Calculations on MnFe2Pd6 (C2/m) with r2SCAN yield a magnetization of 1.13 T and a degree of spin polarisation at the Fermi energy of -61 %.
With r2SCAN, we obtain for tetragonal Ni2La3Si2N3 (I4/mmm, No. 139) a formation energy per atom of -1.3 eV atom⁻¹.
With HSE06, we obtain for a substitutional fluorine impurity at the sulfur site in defect chalcopyrite Ga2ZnS4 a charge-state transition level (1+/1−) referenced to the VBM of 2.46 eV and a charge-state transition level (1+/1−) under the CBM of 1.08 eV.
Calculations on orthorhombic ordered KVBr2.5Cl0.5 (Amm2, No. 38) with PBEsol (remark: not the ground state) yield a lowest optical phonon frequency at Γ (imaginary shown as negative) of -30.58 cm-1.